First-principles data

YMnSi [Pnma]
functional: r2SCAN, with independent particles
extinction coefficient k of the film at 365 nm: 2.04
real part of the film's complex refractive index at 365 nm: 2.57

Mo2Os2N [R-3m, no. 166]
functional: r2SCAN, with independent particles
extinction coefficient k of the film at 365 nm: 4.29
real part of the film's complex refractive index at 365 nm: 4.22

chalcopyrite cadmium silicon diarsenide
functional: r2SCAN with the gap of HSE06, with independent particles
extinction coefficient k of the film at 365 nm: 1.80
real part of the film's complex refractive index at 365 nm: 3.62